{"compound": "tetragonal ZnMn4N5", "space_group": "I4/m", "system": "compare: mixture", "method": "RPBE against the same mixture relaxed again", "energy in RPBE above the mixture of its competing phases [meV per atom]": 67}
{"compound": "orthorhombic NdFe6Ga6", "space_group": "Immm", "system": "compare: mixture", "method": "RPBE against the same mixture relaxed again", "energy in RPBE above the mixture of its competing phases [meV per atom]": -6}